When RhBi2 [P-1] is calculated with r2SCAN+D4, the exfoliation energy is 32.0 meV Å⁻² and the E_exf (no vdW term) is 14.9 meV Å⁻².
When rhombohedral MgZnTiSnO6 [No. 146] is calculated with SG4, the calculated VBM–CBM gap is 2.8 eV.
We ran r2SCAN+rVV10 shifted to the HSE06 gap on monoclinic Ca2PbMgBr8 [No. 10] and found that its absorption threshold for vertical transitions at α = 1 μm⁻¹ is 4.67 eV, its calculated offset of the absorption onset above the band gap is 0.41 eV, its absorption threshold for vertical transitions at α = 10 μm⁻¹ is 4.82 eV, its α at 589 nm (direct transitions only) is 0.00 per μm and its maximum theoretical PV efficiency for a 0.5-micrometer-thick absorber (direct absorption only) is 0.0 %.
We ran HSE06 hybrid DFT on S replacing O (SO) (site 5 of 6) in monoclinic MgZnSnO4 [No. 8] (1-in-16 replacement) and found that its calculated E_LUMO − E_HOMO is 1.287 eV.
When Li replacing Mg (LiMg) in tetragonal ordered MgTe0.5Se0.5 [No. 122] is calculated with r2SCAN+rVV10 with HSE06 band edges, the E_ZPL (electron capture, initial charge 0) is 2.22 eV, the Franck–Condon shift for electron capture at charge 0 is 0.60 eV, the average vibrational quantum for electron capture by a centre of charge 0 is 25 meV, the lower-bound Huang-Rhys factor for capture of an electron by the defect with charge 0 is 23.9, the classical energy barrier to non-radiative electron capture by the defect in charge state 0 is 1.10 eV and the Eem (radiative e⁻ capture, initial charge 0) is 1.62 eV.
We ran r2SCAN with HSE06 band edges on F on O's site in Zn4P6ON12 [I-43m] (in equilibrium with the phases into which the crystal would decompose) and found that its E_f(q = +1, EF = E_VBM) is -1.49 eV, its E_f(q = 0, EF = E_VBM) is 1.74 eV and its E_f(q = -1, EF = E_VBM) is 4.78 eV.
When monoclinic Bi4Ti3O12 is calculated with r2SCAN meta-GGA, the constant-volume specific heat capacity at 298 K is 0.324 J g⁻¹ K⁻¹.
We ran HSE06 hybrid DFT on cubic TlUO3 [No. 221] and found that its largest sphere-integrated U moment magnitude is 0.91 μ_B.
When tetragonal Mg3Y4Ga [No. 123] is calculated with PET-OMat-S (machine-learned potential), the lowest optical-branch frequency at the BZ center (negative for an imaginary mode) is 64.65 1/cm.
We ran r2SCAN+rVV10 on monoclinic Rb2(SH)Br [No. 11] and found that its magnitude of e²qQ/h at the S site is 33.8 MHz, its highest ν_NQR(S) is 16.9 MHz, its electric field gradient Vzz at Br is -1.17 ×10²¹ V/m², its EFG asymmetry (Br) is 0.72, its magnitude of e²qQ/h at the Br site is 8.72 MHz and its highest ν_NQR(Br) is 4.73 MHz.
We ran r2SCAN meta-GGA on monoclinic KTb(CO3)2 [No. 15] and found that its atomic volume is 13 Å³/atom.
When orthorhombic AgSn3Se4 [No. 65] is calculated with r2SCAN+rVV10, the ρλ along the worst axis is 24.5 ×10⁻¹⁶ Ω m².
We ran r2SCAN meta-GGA on monoclinic Ca2BiScO6 [No. 14] and found that its optical dielectric constant is 4.44, its lattice contribution to the permittivity ε_latt is 17.6, its optical index n is 2.11, its optical birefringence is 0.023, its reflectance R (hν < Eg) is 0.127 and its electronic polarizability is 16.4 Å³ per formula unit.
When rhombohedral Li3TmS3 [No. 148] is calculated with HSE06 hybrid DFT, the atomic volume is 19 Å³/atom.
When orthorhombic CaZnSiO4 [No. 62] is calculated with r2SCAN meta-GGA, the density ρ is 3.82 g/cc, the formation energy with respect to competing phases is 25 meV per atom and the atomization energy per atom is 5.58 eV atom⁻¹.
We ran G0W0 from r2SCAN (with r2SCAN's spin-orbit coupling added) on BaNbO2N [Pmc21] and found that its minimum vertical band gap from one-shot GW with spin-orbit coupling is 3.04 eV and its calculated G0W0+SOC direct–fundamental gap difference is 0.06 eV.